LiHF2 (lithium hydrogen fluoride) (Pnnm, orthorhombic) | HSE | net moment: 0.00 μB/atom
HgSiF6 (mercuric silicofluoride) (R-3, rhombohedral) | r²SCAN | net moment: 0.00 μB/atom